First-principles data

At the r2SCAN with spin–orbit coupling level, SrYAgTe2S (Cmcm) (remark: The undoped crystal's own electrons and holes change the coefficient by 10 μV/K or more up to 10¹⁸ per cm³ at 900 K, and the second set's often at heavier doping and lower temperature too. Those values hang on the gap, and on giving electrons and holes the same relaxation time. r2SCAN usually makes a gap too narrow. HSE06 gives these bands a gap of 1.39 eV) shows a Seebeck coefficient α at 900 K without doping of -10 μV/K.
At the r²SCAN level, CaAgTiNbO6 (R3) shows a D_calc of 5.38 g/cc and a cohesive energy of 6.06 eV per atom.
At the r2SCAN+rVV10 shifted to the HSE06 gap level, Sr2SnSbP (P2_1/m) shows a refractive index for 589 nm light polarised at an angle of 30° to the a-axis of 3.45, a n at 589 nm along the indicatrix axis 13° from the crystallographic c axis of 4.36 and a b-axis refractive index at 589 nm of 4.94.
At the evGW0 level, ZnAs2 (zinc arsenide) (P2_1/c) (with r2SCAN cell and atomic positions) shows a calculated electronic band gap of 1.07 eV. As measured, it has a band gap of 0.92 eV.
According to r²SCAN, EuTiN2 (europium titanium nitride) (Pmmn) has a spontaneous magnetization of 1.46 T and a spin polarisation P(EF) of 81 %.
At the r²SCAN level, Be7Al2SiB2O15 (R3m) shows a D_calc of 3.10 g/cc, a formation energy ΔEcp relative to the most competing phases of 159 meV/atom and a cohesive energy of 6.28 eV per atom.
According to r²SCAN, YRu(BO3)2 (R-3) (remark: the magnetic order is undecided) has a total magnetic moment per atom of 0.10 μ_B/atom.
At the r²SCAN level, Sc6GaSe3S2 (C2/m) shows an atomic volume of 19.6 Å^3/atom.
At the r²SCAN level, Sc10OS13 (Pm) (NM calculation) shows an atomic volume of 18.6 Å^3/atom.
According to r2SCAN and HSE06, EuHBr (P4/nmm) has a total (electronic + ionic) dielectric constant of 9.5.
At the r²SCAN level, Y2Zn17 intermetallic (R-3m) shows a 400–700 nm absorption cross section per volume of a sphere in water in the small-particle limit of 8.7 μm²/μm³ and a 700–1350 nm absorption cross section per volume of a sphere in water in the small-particle limit of 4.4 μm²/μm³.
According to r²SCAN, Y3As2Se (P-3m1) has an atomic volume of 24.5 Å^3/atom.